Crystal; Symmetry; Case; Functional; Remark; Result
BaPd2SbSn; P4/nmm; (100)-oriented surface, 7.0 Å thick; r2SCAN; -; DOS within ~0.2 eV of E_F 0.630 states/eV per atom
In2S6Ta2Ti; C2/m; -; r2SCAN; -; mean imaginary part of the interband dielectric function from 800 to 2500 nm 13
ordered ZnTe0.8S0.2; Imm2; -; strained cells' levels (r2SCAN, without spin-orbit coupling); -; electron deformation potential 5.4 eV
Cu4P3Sr; P4/mmm; -; r2SCAN; -; "number of 3d electrons per copper atom in filled states 9.7; centroid of the occupied Cu 3d PDOS (E_F = 0) -3.39 eV; number of 3p electrons per phosphorus atom in filled states 4.2; centroid of the occupied P 3p PDOS (E_F = 0) -4.34 eV"
As2SSe2; R-3m; -; HSE06 + spin-orbit coupling; -; "intrinsic a-axis thermopower at 600 K -299 μV/K; intrinsic a-axis thermopower at 900 K -183 μV/K; Seebeck coefficient S_c of the undoped material at 600 K 330 μV/K; Seebeck coefficient S_c of the undoped material at 900 K 248 μV/K"
C; Fd-3m; N migration by the vacancy mechanism, diamond-cubic, on C's site, paired with a vacancy of C, charge 0, unpaired electrons: 1; HSE06; -; "three-dimensional migration energy 5.75 eV; highest transition-state energy among solute hops 4.88 eV"
AgPd4Sb; C2/m; -; r2SCAN; -; "plasma frequency 5.37 eV; root-mean-square Fermi velocity 6.76 ×10⁵ m/s; ρ·λ 12.2 ×10⁻¹⁶ Ω m²; ħω_p,min 4.43 eV; maximum plasma energy ħω_p 5.96 eV; product of bulk resistivity and mean free path (ρ_0λ) along the optimal axis 10.1 ×10⁻¹⁶ Ω m²"
CuHf2O6Zn; R3; -; MACE-MPA-0 (machine-learned potential); -; "elastic modulus C11 229.9 GPa; elastic modulus C12 181.0 GPa; elastic modulus C13 96.37 GPa; elastic modulus C33 208.8 GPa; elastic modulus C44 -45.02 GPa"
amorphous 46.2SnO2–32.4ZnO–15.6In2O3–5.8GeO2 (mol%); -; -; r2SCAN with HSE06's shift; a learned potential made the glass; optical constant n at 633 nm 2.078
CaIn3Sc2; P4/mmm; -; r2SCAN; -; "plasma frequency 3.21 eV; root-mean-square Fermi velocity 3.65 ×10⁵ m/s; ρ·λ 21.5 ×10⁻¹⁶ Ω m²; ħω_p,min 2.22 eV; maximum plasma energy ħω_p 3.60 eV; product of bulk resistivity and mean free path (ρ_0λ) along the optimal axis 17.7 ×10⁻¹⁶ Ω m²"
TiMoNi2Zn2; P-3m1; -; HSEsol+SOC; -; DOS within ~0.2 eV of E_F 0.196 states/eV per atom
YBi2O4Br; P4/mmm; -; r2SCAN; -; "magnitude of the Br quadrupole coupling constant 30.3 MHz; highest NQR transition frequency for Br 15.2 MHz"
CoPY; P63/mmc; -; r2SCAN; -; "shear modulus G 64.8 GPa; Young's modulus 167 GPa; lateral contraction ratio ν 0.29; mass density 5.87 g/cm^3; bulk modulus 127 GPa; universal anisotropy index A^U 0.14"
Ti2V2Zn; I4/mmm; -; r2SCAN; -; worst-axis ρ_0λ 29.7 ×10⁻¹⁶ Ω m²
Bi2F2OSr2Ti2; I4/mmm; dilute solid solution of aluminum; r2SCAN; it replaces O; "heat of solution ΔH_sol at the solubility limit 1.58 eV; volume difference relative to the pure host 28.9 Å³ per solute atom"
FFeNaO4P; Pbcn; -; r2SCAN+U; -; mean local plus induced spin moment per Fe atom 5 Bohr magnetons